{"formula": "InSe₃Si", "sg": "P-31m, No. 162", "xc": "r²SCAN+rVV10", "vibrational free energy (50 K) [meV/atom]": 33, "vibrational free energy (100 K) [meV/atom]": 28, "vibrational free energy (200 K) [meV/atom]": 8, "vibrational free energy (298 K) [meV/atom]": -24, "vibrational free energy (600 K) [meV/atom]": -162, "vibrational free energy (1000 K) [meV/atom]": -403}